First-principles data

Ba2CuMgSb2F14 [P-1, triclinic] by r²SCAN => total magnetic moment 1.0 μB per formula unit
CaHfPt [P4/nmm, tetragonal] by r2SCAN+rVV10 => total spin moment 0.00 μB per formula unit
ZrCl4 [Pca21] by r2SCAN+rVV10 => magnetic moment 0.00 μB per formula unit
VCo2 [Immm] by r²SCAN (remark: doubtful; another spin order may be lower) => net magnetisation per formula unit 2.37 μ_B
ZnV2O4 [P1] by r2SCAN+U => total spin moment 0.00 μB/formula unit
GdScO2 [R-3m, rhombohedral] by MS-B86bl (remark: other calculations of this phase find no net moment) => net magnetic moment 6.99 μB/formula unit
NaHgAs [Fddd] by r2SCAN+rVV10 => net magnetic moment 0.00 μB per formula unit
ZrMnGe [P-62m, hexagonal] by mBEEF => magnetic moment 2.70 μB per formula unit